Crystal & Symmetry & System & Functional & Remark & Result \\
\hline
UNi$_4$Al & No. 216 & - & DFT (LDA) & - & E$_{form}$ -0.33 eV per atom \\
smirnite (Bi$_2$O$_2$(TeO$_3$)) & - & Sb$_{Te}$ center & r2SCAN+rVV10 with HSE06 band edges & - & (+/-) charge transition level above the VBM 1.03 eV; (+/-) charge transition level below the CBM 2.11 eV \\
Rb$_2$LuBiS$_4$ & No. 10 & at 4 GPa & DFT-r2SCAN & - & mean atomic volume 25.6 Å³/atom \\
Zr3Fe8Co & R3m & - & DFT-r2SCAN & - & ρλ along the worst axis 23.0 ×10⁻¹⁶ Ω m²; charge-current spin polarization P$_j$ 38 % \\
Mg$_4$AuZn$_3$ & No. 166 & - & DFT-r2SCAN & - & interband part of Im ε(ω) at a photon energy of 0.5 eV 79; interband part of Im ε(ω) at a photon energy of 0.75 eV 52; interband part of Im ε(ω) at a photon energy of 1 eV 76; interband part of Im ε(ω) at a photon energy of 1.25 eV 55; interband part of Im ε(ω) at a photon energy of 1.5 eV 26; interband part of Im ε(ω) at a photon energy of 2 eV 9.1 \\
Na$_3$Np$_2$HfS$_6$ & No. 12 & - & DFT-r2SCAN & - & electric field gradient V$_{zz}$ at Hf -5.19 ×10²¹ V/m²; asymmetry parameter of the electric field gradient at Hf 0.14; magnitude of e²qQ/h at the Hf site 423 MHz; highest Hf NQR frequency 90.4 MHz \\
ZrS$_2$ (zirconium disulfide) & No. 186 & uniaxial strain ε = +1% along [11$\bar{2}$0] & r2SCAN+D3(BJ) & - & lowest optical phonon frequency at Γ (imaginary shown as negative) 23.48 cm-1 \\
SnNb$_2$O$_6$ (tin niobate) & No. 15 & (001) facet, outermost layer O, subsurface O and O & DFT-r2SCAN & - & out-of-plane displacement of outer oxygen atoms (positive away from the slab centre) 0.06 Å \\
LaMg2Bi3 & Pmc21 & - & r2SCAN+rVV10 & - & mean atomic volume 30.1 Å³/atom \\
MnSbPoO6 & Cc & - & r2SCAN+U & - & occupation n_6p per Po atom 1.6; occupied Po 6p band centre relative to the VBM -5.57 eV; occupation n_2p per O atom 5.0; occupied O 2p band centre relative to the VBM -3.57 eV \\
ScAsTe & No. 129 & - & BEEF-vdW & - & mean atomic volume 22.8 Å³/atom \\
1T-vanadium ditelluride & No. 164 & - & DFT (LDA) & - & mean density of states in a window of roughly ±0.2 eV centred on E$_F$ 0.850 states/eV per atom; average v$_F$ 2.392 10⁵ m/s; spin polarisation in the vicinity of the Fermi level 17.17 %; maximum local spin moment 0.792 μB \\
Ba2AgGa & R3m & - & r2SCAN+rVV10 & - & interband part of Im ε(ω) at a photon energy of 0.5 eV 49; interband part of Im ε(ω) at a photon energy of 0.75 eV 31; interband part of Im ε(ω) at a photon energy of 1 eV 31; interband part of Im ε(ω) at a photon energy of 1.25 eV 26; interband part of Im ε(ω) at a photon energy of 1.5 eV 19; interband part of Im ε(ω) at a photon energy of 2 eV 9.1 \\
LiNpSn2Br8 & P2/m & - & r2SCAN+U & - & magnetic moment per atom 0.33 μ_B/atom \\
TiRhPdGa & No. 216 & - & revTPSS & doubtful: it includes the strain energy of another functional's geometry & E$_{form}$ -0.75 eV per atom \\
Fe$_6$OF$_{11}$ & No. 1 & - & r2SCAN+U & - & magnetization 0.054 T \\
Ca$_2$Cu$_4$GaSn$_3$ & No. 115 & - & DFT-r2SCAN & - & E$_{form}$ -0.32 eV per atom \\
Ti$_2$Rh$_3$ & No. 139 & (001) facet, film thickness 7.5 Å & rev-vdW-DF2 & doubtful: it includes the strain energy of another functional's geometry & γ$_{surf}$ 1.93 J/m² \\
LaCoIn4 & Cmcm & - & SG4 & - & mean density of states in a window of roughly ±0.4 eV centred on E$_F$ 0.525 states/eV per atom \\
CaTa4O11 & P6322 & neutral Ca vacancy, Ca-rich & DFT-r2SCAN & - & change in net magnetic moment 0.0 μB \\
Rb$_3$Ac$_2$InO$_6$ & No. 12 & - & r2SCAN shifted to the HSE06 gap & - & optical absorption edge at 1 μm⁻¹ (direct transitions only) 4.13 eV; calculated excess of the optical onset over the energy gap 0.55 eV; optical absorption edge at 10 μm⁻¹ (direct transitions only) 4.91 eV; coefficient of direct absorption for 589 nm light 0.00 per μm; ideal solar cell efficiency for a 0.5 μm thick absorber with direct absorption only 0.0 % \\
Pt$_2$Sn & No. 62 & - & DFT-r2SCAN & - & ⟨ε$_2$^inter⟩ (800–2500 nm) 36 \\
NaAgO & No. 139 & - & DFT-r2SCAN & - & rigidity modulus 20.3 GPa; modulus of elasticity 53.8 GPa; Poisson's ratio (μ) 0.32; crystal density 4.77 g/cm³; hydrostatic bulk modulus 50.0 GPa; elastic anisotropy (universal index) 1.2 \\
V5W5Cr2 & C2/m & - & DFT-r2SCAN & - & E$_{form}$ -0.01 eV per atom \\